DFT results

## CoCuAl2 (Cmmm, #65)
LDA results
unit cell volume: 327.6 Å³
number of atoms in the cell: 24